Calculated properties

According to PET-OMAD-S (machine-learned potential), LiPd2Sc in P4/mmm, tetragonal has a unit cell volume (Z = 1) of 60.61 Å³.
According to DFT-r2SCAN, AgLu2Mg in Fm-3m, cubic has a unit-cell volume (16 atoms) of 378.9 Å³.
At the DFT (LDA) level, B2InNSb2 in P3m1, trigonal shows a unit-cell volume of 102.2 Å³ and a number of atoms in the cell of 6.
At the SevenNet-l3i5+D3(BJ) (machine-learned potential) level, paraelectric LiNbO3 in R-3c shows a cell volume (hexagonal axes) of 326.9 Å³, a number of atoms in the cell of 30 and a volume per atom of 10.90 Å³.
At the HSE06+D3(BJ) level, ReS3TaTe in P3m1, trigonal shows a unit cell volume (Z = 1) of 114.8 Å³.
According to DFT-r2SCAN, GeRu4TiZn2 in P4/mmm, tetragonal has a volume of the unit cell (8 atoms) of 108.7 Å³ and a volume per atom of 13.58 Å³.
At the DFT-r2SCAN level, Cu3PSSe3 in Cm, monoclinic shows a unit cell volume of 313.0 Å³ and a number of atoms in the cell of 16.
At the DFT-r2SCAN level, SSeZn2 in P-4m2, tetragonal shows a unit cell volume of 84.34 Å³, a number of formula units Z of 1 and a volume per atom of 21.09 Å³.
According to r²SCAN+U, Cu2O11Ta4 in C2/c, monoclinic has a unit cell volume of 834.4 Å³ and a number of formula units Z of 4.
At the r²SCAN+rVV10 level, Al3Ba3N5 in P-1, triclinic shows a cell volume V of 353.3 Å³ and a number of atoms in the cell of 22.
At the PET-OMat-S (machine-learned potential) level, V3Zn6Al2Ga in C2/m shows a conventional cell volume (Z = 2) of 340.2 Å³ and a volume per atom of 14.18 Å³.
At the GFN1-xTB (tight binding) level, fcc palladium shows a unit cell volume of 63.30 Å³, a number of atoms in the cell of 4 and a volume per atom of 15.83 Å³.